orthorhombic Zr2TiPt4Si4 (Immm), -1.2% uniaxial strain along [010] | MACE-MPA-0 (machine-learned potential) | energy relative to the unstrained cell: 1.598 meV/atom | uniaxial stress, positive in tension: -2.669 GPa
orthorhombic Zr5Mn4Al (Pmmm) | DFT (r2SCAN) | plasma frequency: 2.09 eV | rms Fermi velocity: 2.16 ×10⁵ m/s | resistivity times mean free path: 27.3 ×10⁻¹⁶ Ω m² | lowest plasma frequency: 1.70 eV | highest plasma frequency: 2.56 eV | resistivity times mean free path along best axis: 19.3 ×10⁻¹⁶ Ω m²
orthorhombic Sc6InS4 (Cmcm) | DFT (r2SCAN) | superconducting temperature at other mu star (0.10): 0.51 K | superconducting temperature at other mu star (0.16): 0.00 K
monoclinic InAlTe3 (Cc), point defect H_i | DD-RSH-CAM | transition level above valence band (+1/-1): 0.97 eV | transition level below conduction band (+1/-1): 0.86 eV
a-(Al2O3)0.331(Y2O3)0.173(HfO2)0.286(TiO2)0.211 | r²SCAN+rVV10 (remark: a learned potential made the glass) | Cahill-Pohl minimum thermal conductivity at 300 K: 1.1 W/(m K) | Cahill-Pohl minimum thermal conductivity at high temperature: 1.3 W/(m K) | longitudinal speed of sound: 6.06 km/s | transverse speed of sound: 3.21 km/s
orthorhombic Pu2TcN3 (Immm) | DFT (r2SCAN) | sizes of spin moments (with spin-orbit coupling, Pu): 3.63 μB
orthorhombic platinum digermanide (Pnnm), (1 0 1)-oriented surface, slab: large | DFT (r2SCAN) | adsorption energy of O by r2SCAN: 0.35 eV | adsorption energy of OH by r2SCAN: -0.16 eV | adsorption energy of O less that of OH by r2SCAN: 0.51 eV
trigonal ordered Ga0.5Al0.5As0.5Sb0.5 (P3m1) | DFT (LDA) | volume: 25 Å³/atom
rhombohedral Sb2TeS2 (R3m), holes | r²SCAN+SOC (remark: The undoped crystal's own electrons and holes change the coefficient by 10 μV/K or more up to 10¹⁸ per cm³ at 600 K and up to 10¹⁹ at 900 K, and the second set's often at heavier doping and lower temperature too. Those values hang on the gap, and on giving electrons and holes the same relaxation time. r2SCAN usually makes a gap too narrow. HSE06 gives these bands a gap of 0.70 eV) | highest power factor over relaxation time (300 K): 28 ×10¹⁰ W/(m K² s) | highest power factor over relaxation time (600 K): 71 ×10¹⁰ W/(m K² s) | highest power factor over relaxation time (900 K): 110 ×10¹⁰ W/(m K² s)
orthorhombic MgIr2PtGe2 (Pnma) | DFT (r2SCAN) | calculated band gap: 0.0 eV
monoclinic Pd8Sb2As (C2/m) | DFT (r2SCAN) | elastic constant (C11): 191 GPa | elastic constant (C12): 112 GPa | elastic constant (C13): 111 GPa | elastic constant (C22): 219 GPa | elastic constant (C23): 149 GPa | elastic constant (C33): 183 GPa
rhombohedral CaTaN2 (R-3m) | DFT (r2SCAN) | volume: 12 Å³/atom